r2SCAN predicts that CGeSi2 [C2/m] has a mean bond length at the Ge site for 4-fold coordination of 2.270 Å and a mean bond length at the C site for 4-fold coordination of 1.976 Å.